NaYS<sub>2</sub> [No. 166], at 0.5 GPa by hybrid DFT (HSE06) → calculated smallest direct gap 4.120 eV
CrAsO<sub>4</sub> [No. 109] by r²SCAN+U+rVV10 → formation energy -1.82 eV/atom; vs experiment: CrAsO4 (phase not stated): formation enthalpy -1062.1 kJ/mol (298.15 K)